compound & symmetry & functional & conventional cell volume [Å³] & number of atoms in the cell & volume per atom [Å³] \\
\hline
YCoC2H & Amm2 & DFT (PBE) & 99.00 & 10 & 9.900 \\